Simulation summary

Crystal	Symmetry	Theory	Unit cell volume [Å³]	Number of formula units Z	Volume per atom [Å³]
GaInN2	P-4m2	GGA-PBE	55.81	1	13.95